DFT results

Within HSE06, with r2SCAN's spin-orbit correction, Se2S (C2) (wavelength: 580, thickness: 500, diameter: 5, bias: 0, gap: HSE06, bands: semilocal) is found to have a calculated band gap energy E_g of the photodiode material of 2.03 eV. Within HSE06, with r2SCAN's spin-orbit correction, orthorhombic Ba₃Al₂P₄ (Pnma) is found to have a calculated band gap energy E_g of the photodiode material of 2.02 eV. Within HSE06, with r2SCAN's spin-orbit correction, orthorhombic Ba₂ThO₄ (Pbam) is found to have a calculated band gap energy E_g of the photodiode material of 4.32 eV.